First-principles data

tetragonal Sc₂TiN₃ in I4/mmm, no. 139
functional: PBEsol+DMFT
electronic heat capacity coefficient γ: 3.588 mJ/(mol K²)

SrCo2Pb2 in I4/mmm
functional: PBEsol+DMFT
electronic heat capacity coefficient γ: 11.230 mJ/(mol K²)

V2Ni3 in Cmcm
functional: PBEsol+DMFT
electronic heat capacity coefficient γ: 29.565 mJ/(mol K²)

anti-CdI2-type Ti₂O in P3̄m1, no. 164, under uniaxial strain of -1% in the [11̄00] direction
functional: PBEsol+DMFT
electronic heat capacity coefficient γ: 3.069 mJ/(mol K²)

SrRu2Ge2 in I4/mmm
functional: PBEsol+DMFT
electronic heat capacity coefficient γ: 5.415 mJ/(mol K²)

tetragonal TiPtAl₂ in P4/mmm, no. 123
functional: PBEsol+DMFT
electronic heat capacity coefficient γ: 3.464 mJ/(mol K²)

trigonal AuBiCo₆In₄ in P3m1, no. 156
functional: PBEsol+DMFT
electronic heat capacity coefficient γ: 41.86 mJ/(mol K²)

rhombohedral SrNbO₃ in R3̄m, no. 166
functional: PBEsol+DMFT
electronic heat capacity coefficient γ: 4.110 mJ/(mol K²)

tetragonal Sc₃Ru₂Ga in P4/mmm, no. 123
functional: PBEsol+DMFT
electronic heat capacity coefficient γ: 8.112 mJ/(mol K²)

tetragonal CaRhBi₂ (100) surface in P4/nmm, no. 129, t_film = 9.0 Å
functional: PBEsol+DMFT
electronic heat capacity coefficient γ: 3.612 mJ/(mol K²)

monoclinic TiZn₅ in P2/m, no. 10
functional: PBEsol+DMFT
electronic heat capacity coefficient γ: 7.662 mJ/(mol K²)

orthorhombic Mg₂Rh₃In in Cmmm, no. 65
functional: PBEsol+DMFT
electronic heat capacity coefficient γ: 6.048 mJ/(mol K²)

cubic Rb₂AgNiF₆ in Fm3̄m, no. 225
functional: PBEsol+DMFT
electronic heat capacity coefficient γ: 43.90 mJ/(mol K²)

tetragonal FeAlSn in I4mm, no. 107
functional: PBEsol+DMFT
electronic heat capacity coefficient γ: 31.56 mJ/(mol K²)

Ni2Pd2In5Bi in P3m1
functional: PBEsol+DMFT
electronic heat capacity coefficient γ: 10.04 mJ/(mol K²)

Ti2Mo in I4/mmm
functional: PBEsol+DMFT
electronic heat capacity coefficient γ: 14.634 mJ/(mol K²)

V3Al2C2N3 in R3m, -3% biaxial strain in the (10-10) plane
functional: PBEsol+DMFT
electronic heat capacity coefficient γ: 12.99 mJ/(mol K²)

cubic LaRh₃In₄ in Im3̄m, no. 229
functional: PBEsol+DMFT
electronic heat capacity coefficient γ: 29.896 mJ/(mol K²)

cubic Rb₂NbI₆ in Fm3̄m, no. 225
functional: PBEsol+DMFT
electronic heat capacity coefficient γ: 63.054 mJ/(mol K²)

Sc3TiN4 in P2/c, on the lattice of Sc3CrN4
functional: PBEsol+DMFT
electronic heat capacity coefficient γ: 3.784 mJ/(mol K²)

Ti4CrPd3 in P4/mmm
functional: PBEsol+DMFT
electronic heat capacity coefficient γ: 29.480 mJ/(mol K²)

hexagonal RuAl₆Si₂ in P6̄2m, no. 189
functional: PBEsol+DMFT
electronic heat capacity coefficient γ: 6.228 mJ/(mol K²)

cubic Hf₂MnRh in Fm3̄m, no. 225
functional: PBEsol+DMFT
electronic heat capacity coefficient γ: 4.572 mJ/(mol K²)

infinite-layer SrCuO₂
functional: PBEsol+DMFT
electronic heat capacity coefficient γ: 2.812 mJ/(mol K²)

tetragonal Pt₄Ni₅ (100) surface in I4/mmm, no. 139, t_film = 15.6 Å
functional: PBEsol+DMFT
electronic heat capacity coefficient γ: 92.97 mJ/(mol K²)

NbRuCo in P63/mmc
functional: PBEsol+DMFT
electronic heat capacity coefficient γ: 7.974 mJ/(mol K²)

hexagonal V₂CO in P6₃/mmc, no. 194, [0001], [11̄00] shear strain component = +2.4%
functional: PBEsol+DMFT
electronic heat capacity coefficient γ: 6.092 mJ/(mol K²)

Ta2Mn3Al in Cmmm, -1.2% biaxial strain in the (001) plane
functional: PBEsol+DMFT
electronic heat capacity coefficient γ: 33.858 mJ/(mol K²)

tetragonal Pd₁₅AgSn₄ in P4/mmm, no. 123
functional: PBEsol+DMFT
electronic heat capacity coefficient γ: 16.62 mJ/(mol K²)

rhombohedral Fe₆ZrGe₄ (0001) surface in R3̄m, no. 166, t_film = 13.1 Å
functional: PBEsol+DMFT
remark: not the ground state
electronic heat capacity coefficient γ: 348.0 mJ/(mol K²)

tetragonal HfNi₂Si₂ in I4/mmm, no. 139
functional: PBEsol+DMFT
electronic heat capacity coefficient γ: 5.680 mJ/(mol K²)

rhombohedral Mn₃Zn in R3̄m, no. 166
functional: PBEsol+DMFT
electronic heat capacity coefficient γ: 25.380 mJ/(mol K²)